First-principles data

compound & space group & method & result \\
\hline
HfTi4Ru & #12 & r²SCAN & mean Bader effective charge Q_B of Hf 0.56 e; mean Bader effective charge Q_B of Ti 0.54 e; mean Bader effective charge Q_B of Ru -2.73 e \\
Ti4Ir3 & P-1 & r²SCAN & mean Bader effective charge Q_B of Ti 1.33 e; mean Bader effective charge Q_B of Ir -1.77 e \\
MnCoB & #62 & r²SCAN & mean Bader effective charge Q_B of Mn 0.79 e; mean Bader effective charge Q_B of Co -0.06 e; mean Bader effective charge Q_B of B -0.74 e \\
VMnGa5 & #65 & r²SCAN & mean Bader effective charge Q_B of V 0.74 e; mean Bader effective charge Q_B of Mn 0.32 e; mean Bader effective charge Q_B of Ga -0.21 e \\
Tl2Pb3ThTe6 & C2/m & r2SCAN+rVV10 & mean Bader effective charge Q_B of Tl 0.43 e; mean Bader effective charge Q_B of Pb 0.79 e; mean Bader effective charge Q_B of Th 2.00 e; mean Bader effective charge Q_B of Te -0.87 e \\
GdY2Pd3In3 & #38 & r²SCAN & mean Bader effective charge Q_B of Gd 1.52 e; mean Bader effective charge Q_B of Y 1.68 e; mean Bader effective charge Q_B of Pd -1.40 e; mean Bader effective charge Q_B of In -0.23 e \\
GeN4H10F6 & #14 & r2SCAN+rVV10 & mean Bader effective charge Q_B of Ge 2.78 e; mean Bader effective charge Q_B of N -0.76 e; mean Bader effective charge Q_B of H 0.48 e; mean Bader effective charge Q_B of F -0.76 e \\
Sc7In3 & #71 & r²SCAN & mean Bader effective charge Q_B of Sc 1.07 e; mean Bader effective charge Q_B of In -2.39 e \\
Y5Ir4Si14 & P21/c & r²SCAN & mean Bader effective charge Q_B of Y 1.69 e; mean Bader effective charge Q_B of Ir -1.93 e; mean Bader effective charge Q_B of Si -0.05 e \\
RbNaCeBr6 & #163 & r2SCAN+rVV10 & mean Bader effective charge Q_B of Rb 0.86 e; mean Bader effective charge Q_B of Na 0.88 e; mean Bader effective charge Q_B of Ce 2.07 e; mean Bader effective charge Q_B of Br -0.63 e \\
ordered CdTe0.5Se0.5 & #122 & r2SCAN+rVV10 & mean Bader effective charge Q_B of Cd 0.71 e; mean Bader effective charge Q_B of Te -0.61 e; mean Bader effective charge Q_B of Se -0.81 e \\
Na4CP2O7·2H2O & P-4 & r2SCAN+rVV10 & mean Bader effective charge Q_B of Na 0.89 e; mean Bader effective charge Q_B of H 0.62 e; mean Bader effective charge Q_B of C -0.09 e; mean Bader effective charge Q_B of P 3.63 e; mean Bader effective charge Q_B of O -1.47 e \\